{"formula": "rhombohedral MgCd2Hg2S5", "sg": "R3m", "xc": "BEEF-vdW", "formation enthalpy [eV per atom]": -0.60}